r2SCAN+U gives Ba2LaFe2O7 in I4/mmm an EFG V_zz (Ba) of 1.00 ×10²¹ V/m², a Ba-site field-gradient asymmetry parameter of 0.00, a magnitude of C_Q(Ba) of 5.71 MHz, a highest ν_NQR(Ba) of 2.85 MHz, an EFG V_zz (La) of 0.09 ×10²¹ V/m² and a La-site field-gradient asymmetry parameter of 0.00.

r2SCAN gives Y6O in No. 62 an EFG V_zz (O) of -0.14 ×10²¹ V/m², an O-site field-gradient asymmetry parameter of 0.54, a magnitude of C_Q(O) of 0.088 MHz and a highest ν_NQR(O) of 0.025 MHz.